First-principles data

Compound & Symmetry & Method & Result \\
\hline
Sc$_2$ZrMoO$_8$ & Cmmm & HSE06 hybrid DFT & calculated minimum direct band gap 2.96 eV; bandgap calculated with spin–orbit coupling (SOC) 2.92 eV \\
VSe & Cmcm & r2SCAN meta-GGA & magnetic moment per atom 0.0 μ_B/atom \\